formula  space group  method  remark  result
Ba3GeO  I4/mcm  r²SCAN+rVV10  -  unit-cell volume 608.4 Å³; number of atoms in the cell 20
AsGa2In4Sb5  Pmm2  MACE-MPA-0 (machine-learned potential)  -  unit-cell volume 393.7 Å³; number of formula units Z 1
Mg4Ag2InGaS8  Amm2  HSE06  -  unit-cell volume 732.7 Å³; number of formula units Z 2; volume per atom 22.90 Å³
GaInS4Zn  I-4  SOGGA  -  unit-cell volume (Z = 2) 299.7 Å³
As2In3P  I-4m2  HSE06  -  unit-cell volume (Z = 2) 329.6 Å³
Cu2Ga2Se2TeS  P1  r2SCAN  -  unit-cell volume (8 atoms) 178.1 Å³
BeCd2SSe2  Imm2  r2SCAN  -  unit-cell volume (Z = 2) 280.8 Å³
SSc2  P6_3mc  WC  -  unit-cell volume 120.3 Å³; number of atoms in the cell 6
LaRhTe  F-43m  LDA  -  unit-cell volume (12 atoms) 290.1 Å³
BiGe2SbTe5  Cm  PBEsol  -  unit-cell volume (Z = 2) 548.5 Å³
KSe8  I-4m2  PBEsol  -  unit-cell volume 605.5 Å³; number of atoms in the cell 18
MgO4Sr3  Pm-3m  rigid-ion Morse (force field)  -  unit-cell volume 125.1 Å³; number of atoms in the cell 8
MgNiO2  I4_1/amd  r²SCAN+U  -  unit-cell volume (Z = 4) 147.0 Å³; volume per atom 9.190 Å³
AgAuO12Ti4Y2  Pm  PBEsol  -  unit-cell volume (Z = 1) 230.5 Å³; volume per atom 11.52 Å³
anhydrite (calcium sulfate)  -  PBEsol  -  unit-cell volume (Z = 4) 303.3 Å³
RuV3  Pm-3n  mBEEF  -  unit-cell volume (8 atoms) 105.8 Å³
AgZr2  Cmmm  PBE  -  unit-cell volume (12 atoms) 251.9 Å³
MoW4  C2/m  PET-MAD-S 1.6 (machine-learned potential)  -  unit-cell volume 158.9 Å³; number of formula units Z 2
Al4Ni3Pt  Pm  SevenNet-l3i5 (machine-learned potential)  -  unit-cell volume (8 atoms) 103.3 Å³
B2GeNi5O10  P2_1/c  r²SCAN+U  -  unit-cell volume 333.0 Å³; number of formula units Z 2
PPtSr  P-6m2  r2SCAN  -  unit-cell volume 66.00 Å³; number of formula units Z 1; volume per atom 22.00 Å³
AuCuNa2O4  Amm2  LDA+U  -  unit-cell volume (16 atoms) 210.9 Å³; volume per atom 13.18 Å³
AlInN4Sc2  Pmmm  r2SCAN  -  unit-cell volume (8 atoms) 87.82 Å³
C2NNbZr2  P-3m1  PET-OMAD-S (machine-learned potential)  -  unit-cell volume 70.87 Å³; number of atoms in the cell 6
AuGaS2  R-3m  PET-OMAD-S (machine-learned potential)  -  unit-cell volume (hexagonal axes) 236.9 Å³; number of atoms in the cell 12
Sn (tin)  Imma  RPBE  -  unit-cell volume 118.7 Å³; number of atoms in the cell 4
As3La5  P6_3/mcm  SevenNet-0 (machine-learned potential)  doubtful: it relaxed to a cell whose proportions differ from the given one's by over 8%  unit-cell volume 466.4 Å³; number of formula units Z 2; volume per atom 29.15 Å³
AuMn2RhSb2  P-4m2  r2SCAN  -  unit-cell volume 121.9 Å³; number of formula units Z 1
C10H8Br2Cl2As2Pt  P-1  r²SCAN+D3(BJ)  -  unit-cell volume (25 atoms) 341.3 Å³
CoAl (cobalt aluminide)  R-3m  RPBE  -  unit-cell volume (hexagonal axes, 6 atoms) 76.10 Å³
CsCl-type rhodium aluminide  -  r2SCAN  -  unit-cell volume (2 atoms) 26.40 Å³; volume per atom 13.20 Å³
AsAuSn  C2  PET-OMat-S (machine-learned potential)  -  unit-cell volume (Z = 4) 316.0 Å³